Calculations on C<sub>2</sub>HgN<sub>2</sub>S<sub>2</sub> [C2/m, #12] with SevenNet-l3i5+D3(BJ) (machine-learned potential) yield a formation energy per atom of 0.22 eV per atom. Experiment gives it a formation enthalpy of 50.2 kcal/mol.
With DFT-r2SCAN, we obtain for Y5AgSn3 [P63/mcm] a magnetic moment at the Sn site of -0.06 Bohr magnetons.
With DFT-r2SCAN, we obtain for CoRh3Ga2 [P4/mmm] a formation energy per atom of -0.48 eV per atom.
Calculations on the (100) surface of YbVO4 [I41/amd] (ending in O over YbVO2) with DFT-r2SCAN yield an isotropic surface stress f (tensile positive) of 1.4 N/m.
Calculations on Cu<sub>2</sub>Pd<sub>3</sub>Ti<sub>2</sub> [C2/m, #12] with DFT-r2SCAN (remark: metallic, and in good metals electrons carry most of the heat) yield a Pugh ratio (K/G) of 2.76, a longitudinal acoustic velocity of 5.34 km/s, a sound velocity v<sub>T</sub> (shear mode) of 2.64 km/s, a v<sub>m</sub> of 2.96 km/s, a Debye temp. of 365 K and a lower limit of lattice thermal conductivity of 1.0 W/(m·K).
With WC, we obtain for AlRhTiMg [F-43m, #216] a cell volume per atom of 15.0 Å³/atom.
Calculations on C4H10 [P21/c] (-3.6% biaxial strain in the (001) plane, other dimensions held) with r²SCAN+D3(BJ) (remark: doubtful: two programs disagree under rVV10) yield a hole effective mass m<sub>h</sub>* harmonically averaged over directions of 3.278 m_e.
Calculations on AgTlS(101) surface [Pnma, #62] (terminated by Ag over Tl<sub>2</sub>S) with DFT-r2SCAN yield an Ag surface-atom displacement along the outward normal, referenced to the slab center of -0.43 angstrom.